Calculated properties

| Crystal | Space group | System | Theory | Remark | Result |
|---|---|---|---|---|---|
| tetragonal Mn$_{7}$GaN$_{2}$ | P4/mmm | - | r²SCAN | - | V$_{zz}$ at the Ga nucleus 0.48 ×10²¹ V/m²; (V$_{xx}$ − V$_{yy}$)/V$_{zz}$ at the Ga site 0.00; abs(C$_{Q}$) for Ga 1.99 MHz; highest pure quadrupole resonance frequency of gallium 0.997 MHz; V$_{zz}$ at the N nucleus -0.51 ×10²¹ V/m²; (V$_{xx}$ − V$_{yy}$)/V$_{zz}$ at the N site 0.00 |
| BiAuO2 | R-3m | - | r²SCAN | - | energy above the convex hull 140 meV atom⁻¹; crystal binding energy relative to isolated atoms 3.57 eV atom⁻¹; calculated density 9.87 g/cm³; energy of formation including the spin-orbit interaction -0.594 eV atom⁻¹ |
| Ba2PdZn3Sn4 | P-4m2 | - | r²SCAN | - | product of resistivity and electron mean free path along the least favourable axis 47.4 ×10⁻¹⁶ Ω m² |
| orthorhombic HfSe$_{5}$ | Cmcm | - | HSE06+D3 | without scattering by electrons, k-mesh untested | κ$_{lat}$ (a axis, 300 K, HSE06 BTE) 6.62 W/(m K); κ$_{L}$ along b at room temperature (BTE, HSE06) 0.97 W/(m K); lattice thermal cond. κ$_{latt}$ ∥ c (T = 300 K, HSE06, Boltzmann eq.) 2.71 W/(m K); highest principal lattice thermal conductivity at room temperature from the Peierls–Boltzmann equation with the HSE06 hybrid functional 6.62 W/(m K); mean phonon thermal conductivity κ$_{ph}$ at room temperature for isotopically pure material (Boltzmann transport, HSE06) 3.50 W/(m K) |
| monoclinic NaLiCoCl$_{4}$ | C2 | - | r²SCAN+U+rVV10 | - | Bader partial charge averaged over Na sites 0.88 e; Bader partial charge averaged over Li sites 0.91 e; Bader partial charge averaged over Co sites 1.24 e; Bader partial charge averaged over Cl sites -0.76 e |
| Li2B3O4F3 | P212121 | - | r²SCAN+SOC | - | spin-orbit-induced spin splitting in the valence band 0.00 meV; CB spin splitting 0.00 meV |
| cubic BaB$_{6}$ | Pm$\bar{3}$m | - | r²SCAN | - | Bader partial charge averaged over Ba sites 1.44 e; Bader partial charge averaged over B sites -0.24 e |
| orthorhombic Mn$_{2}$SnS$_{4}$ | Cmmm | +1.5% shear strain between [010] and [100] | MACE-MPA-0 (machine-learned potential) | - | frequency of the lowest Γ-point optical mode (negative values denote imaginary frequencies) 71.00 cm⁻¹ |
| monoclinic Ag$_{2}$H$_{2}$OFI | P2$_{1}$ | - | HSE06 | - | theoretical widest gap in the density of states around E$_{F}$ 2.184 eV; theoretical energy gap between occupied and unoccupied states 2.184 eV |
| rhombohedral RbVF$_{6}$ | R$\bar{3}$m | - | PBEsol | - | calculated density 3.263 g/cm³; average distance from each atom to its closest neighbor 1.932 Å; a-axis length 7.650 Å; lattice constant c 7.544 Å; mean distance between the F site and its first-shell neighbors 1.783 Å |
| tetragonal HoAgS$_{2}$ | P4$_{1}$2$_{1}$2 | - | r²SCAN | - | electron DOS mass m$_{de}$ 0.66 m₀; conduction-band effective DOS at room temperature 1.3e+19 cm^-3; ΔE to next CB 0.00 eV; valence-band hole effective mass 1.2 m₀; effective hole mass for density of states calculations 2.9 m₀; effective density of states in the valence band at room temperature 1.2e+20 cm^-3 |
| NaLiInBi | P4/nmm | (101) surface | r²SCAN | - | surface energy γ 0.4 J m⁻² |
| triclinic AgBi$_{3}$O$_{2}$(PO$_{4}$)$_{2}$ | P1 | $\mathrm{Sr_{Ag}}$ center, in equilibrium with the phases into which the crystal would decompose | r²SCAN with HSE06 band edges | - | formation energy for E$_{F}$ in the middle of the band gap 2.05 eV |
| B2CS | I-42d | - | r²SCAN | - | 1D u$_{rms}$(B) at 298 K 0.057 Å; 1D u$_{rms}$(C) at 298 K 0.052 Å; 1D u$_{rms}$(S) at 298 K 0.047 Å |
| rhombohedral NaTl$_{2}$SbO$_{6}$ | R3 | - | r²SCAN shifted to the HSE06 gap | - | theoretical E$_{onset}$ − E$_{g}$ 0.64 eV; threshold energy for direct absorption of 10 per micrometer 2.96 eV; optical absorption coefficient for vertical transitions at a wavelength of 589 nm 0.34 per μm; ideal PCE at 0.5 μm absorber thickness (direct transitions only) 13.9 % |
| Ga6P4AsSb | P3m1 | - | HSE06 | - | effective mass of electrons 0.19 m₀ |
| orthorhombic Na$_{3}$H$_{2}$I | Immm | - | MACE-MPA-0 (machine-learned potential) | - | E$_{f}$ -0.6 eV atom⁻¹ |
| orthorhombic MoCoNi | Imm2 | - | r²SCAN | - | maximum spin moment within an atomic sphere 1.27 μB |
| qatranaite (CaZn$_{2}$(OH)$_{6}$·2H$_{2}$O) | - | - | r²SCAN | - | V$_{zz}$ at the Ca nucleus -1.37 ×10²¹ V/m²; (V$_{xx}$ − V$_{yy}$)/V$_{zz}$ at the Ca site 0.43; abs(C$_{Q}$) for Ca 1.35 MHz; highest pure quadrupole resonance frequency of calcium 0.283 MHz; V$_{zz}$ at the Zn nucleus -3.05 ×10²¹ V/m²; (V$_{xx}$ − V$_{yy}$)/V$_{zz}$ at the Zn site 0.53 |
| monoclinic AgGaTeSe | Cc | $\mathrm{F_{Te}}$ center, in the growth that favours it most | r²SCAN+rVV10 with HSE06 band edges | - | energy of formation for net charge +1 with the electron chemical potential at the VBM 1.13 eV; energy of formation for net charge 0 with the electron chemical potential at the VBM 2.25 eV; energy of formation for net charge -1 with the electron chemical potential at the VBM 2.76 eV |
| monoclinic La$_{6}$FeCl$_{11}$ | C2/m | - | r²SCAN+rVV10 | - | effective hole mass along the crystallographic c axis 7.1 m₀ |
| rhombohedral Y$_{2}$Zn$_{17}$ | R$\bar{3}$m | - | r²SCAN | - | imaginary part of the dielectric constant due to interband transitions at 3 eV 22; imaginary part of the dielectric constant due to interband transitions at 5 eV 5.3 |
| rhombohedral GeNb(PO$_{4}$)$_{3}$ | R3c | - | r²SCAN | - | hydrostatic pressure coefficient of the energy gap 2.6 meV/GPa; theoretical slope of E$_{g}$ versus the natural logarithm of volume -0.23 eV; theoretical direct-gap volume deformation potential a$_{V}$ -0.04 eV; bulk modulus −V(∂P/∂V) 88.9 GPa |
| tetragonal In$_{2}$S$_{2}$Se | I4$_{1}$md | - | PET-MAD-S 1.6 (machine-learned potential) | - | frequency of the lowest Γ-point optical mode (negative values denote imaginary frequencies) 35.99 cm⁻¹; orientation-averaged phonon thermal conductivity at room temperature 1.236 W/(m K); lattice thermal conductivity perpendicular to the c axis at room temperature 1.260 W/(m K); lattice thermal conductivity κ$_{L}$ along c at room temperature 1.188 W/(m K); average κ$_{L}$ at room temperature (isotopically pure) 1.241 W/(m K) |
| Ca9Te2Se | C2/m | - | r²SCAN | - | frequency of the lowest Γ-point optical mode (negative values denote imaginary frequencies) 48.75 cm⁻¹ |
| hexagonal ordered LaNiGe$_{0.5}$Si$_{0.5}$ | P$\bar{6}$m2 | - | r²SCAN | - | imaginary part of the dielectric constant due to interband transitions at 0.5 eV 47; imaginary part of the dielectric constant due to interband transitions at 0.75 eV 64; imaginary part of the dielectric constant due to interband transitions at 1 eV 32; imaginary part of the dielectric constant due to interband transitions at 1.25 eV 20; imaginary part of the dielectric constant due to interband transitions at 1.5 eV 17; imaginary part of the dielectric constant due to interband transitions at 2 eV 13 |
| rhombohedral Li$_{2}$CdGeCl$_{6}$ | R3 | - | r²SCAN | - | effective mass of electrons 1.10 m₀ |
| orthorhombic MgSnAsP | I2$_{1}$2$_{1}$2$_{1}$ | $\mathrm{Cr_{Sn}}$ center | r²SCAN+rVV10 with HSE06 band edges | - | (+1/0) level relative to the valence band maximum 0.10 eV; (+1/0) level's depth below the conduction band minimum 1.61 eV; (0/−1) level relative to the valence band maximum 1.14 eV; (0/−1) level's depth below the conduction band minimum 0.57 eV |
| Pb3Bi2Se6 | R-3m | - | r²SCAN+rVV10 | - | hole effective mass in the ab plane 0.34 m₀; effective hole mass along the crystallographic c axis 0.65 m₀ |
| tetragonal K$_{4}$CrS$_{4}$ | P4$_{2}$/nmc | - | r²SCAN+rVV10 | - | theoretical E$_{g}$ (direct) 1.24 eV |
| orthorhombic Mg$_{5}$IrAu$_{2}$ | Pbam | - | r²SCAN | - | 5d orbital population per Ir atom (occupied states) 8.8; Ir 5d-band center vs. E$_{F}$ (occupied states) -2.29 eV; 5d orbital population per Au atom (occupied states) 9.8; Au 5d-band center vs. E$_{F}$ (occupied states) -5.28 eV |
| K3Sc3ZrSe8 | R-3m | - | r²SCAN+rVV10 shifted to the HSE06 gap | - | theoretical E$_{onset}$ − E$_{g}$ 0.19 eV; threshold energy for direct absorption of 10 per micrometer 2.74 eV; optical absorption coefficient for vertical transitions at a wavelength of 589 nm 1.4 per μm; ideal PCE at 0.5 μm absorber thickness (direct transitions only) 19.4 % |